First-principles data

tetragonal V<sub>2</sub>In [I4/mmm, no. 139] (-1.5% uniaxial strain along [001]) was studied in PBEsol, where its resistivity from phonons at 300 K (in the basal plane) equals 11.64 μΩ cm, its resistivity from phonons at 300 K (along c) equals 74.01 μΩ cm, its electron-phonon coupling constant λ equals 0.253 and its electrons' mean free path at 300 K equals 7.505 nm.